compound & space group & method & result \\
\hline
Zr3TiV2C6 & P3m1 & HSE & unit cell volume 131.5 Å³; number of atoms in the cell 12; volume per atom 10.96 Å³ \\
antiperovskite MgCo$_{3}$C & - & r²SCAN & unit cell volume 53.45 Å³; number of atoms in the cell 5 \\
Ba$_{2}$CaPuO$_{6}$ & C2/m & r²SCAN & cell volume V (20 atoms) 321.8 Å³ \\
PbGeSi$_{4}$N$_{8}$ & Pm & PET-MAD-S 1.6 (machine-learned potential) & unit cell volume 166.7 Å³; number of formula units Z 1 \\
Ti$_{2}$AlC & R$\bar{3}$m & r2SCAN+rVV10 & unit cell volume (hexagonal axes) 166.1 Å³; number of formula units Z 3 \\
Na$_{2}$Sr$_{3}$CaZn$_{5}$Si$_{5}$ & R3m & r2SCAN+rVV10 & unit-cell volume (hexagonal axes, Z = 3) 1071 Å³ \\
GeSi2 & P-3m1 & Tersoff (force field) & unit cell volume (Z = 2) 125.1 Å³; volume per atom 20.85 Å³ \\
Ta$_{6}$W$_{5}$Hg$_{2}$ & I4/mmm & r²SCAN & volume of the unit cell 459.9 Å³; number of atoms in the cell 26; volume per atom 17.69 Å³ \\
TlCu4S3 & P4/mmm & GGA-PBEsol & volume of the conventional unit cell 133.9 Å³; number of atoms in the cell 8 \\
Pd$_{3}$Pb$_{2}$Sb & P6$_{3}$/mmc & r²SCAN & volume of the unit cell 259.4 Å³; number of formula units Z 2 \\
CoIrSe$_{3}$ & P2$_{1}$/c & r2SCAN+rVV10 & volume of the unit cell (20 atoms) 342.0 Å³ \\
Al2Tl2TeSe3 & P3m1 & GGA-PBEsol & unit cell volume 194.9 Å³; number of formula units Z 1; volume per atom 24.37 Å³ \\
BaSrTiSe$_{4}$ & P2$_{1}$/m & r2SCAN+rVV10 & volume of the unit cell (Z = 2) 418.5 Å³ \\
YMg$_{4}$Ga$_{2}$ & Cmmm & r²SCAN & volume of the conventional unit cell 302.1 Å³; number of atoms in the cell 14 \\
Ca$_{2}$AlOsO$_{6}$ & P2$_{1}$/c & r²SCAN & cell volume 215.8 Å³; number of atoms in the cell 20 \\
Fr2K4Zn2O5 & C2/m & r²SCAN & volume of the unit cell 557.7 Å³; number of atoms in the cell 26 \\
Ti$_{6}$GaAlC$_{2}$ & P4/mmm & GGA-PBEsol & unit cell volume (10 atoms) 140.8 Å³; volume per atom 14.08 Å³ \\
MgY2SiO6 & R-3 & HSE & volume of the unit cell (hexagonal axes, 30 atoms) 306.6 Å³ \\
Ca$_{8}$N$_{4}$Se & F$\bar{4}$3m & GGA-PBEsol & unit cell volume (52 atoms) 1167 Å³; volume per atom 22.45 Å³ \\
Mn2RuPt9 & P-3m1 & r²SCAN & unit cell volume 180.6 Å³; number of formula units Z 1; volume per atom 15.05 Å³ \\
Y$_{2}$Ru$_{3}$Ga & P6$_{3}$/mmc & r²SCAN & unit-cell volume (12 atoms) 215.9 Å³ \\
rutile-type NiF$_{2}$ & - & r2SCAN+U & cell volume V 66.78 Å³; number of formula units Z 2; volume per atom 11.13 Å³ \\
FeRu6Sb & P4/mmm & PET-OMat-S (machine-learned potential) & volume of the unit cell (8 atoms) 113.8 Å³ \\
KO$_{3}$Cl phase II & R3m & GGA-PBEsol & cell volume V (hexagonal axes, 15 atoms) 243.0 Å³; volume per atom 16.20 Å³ \\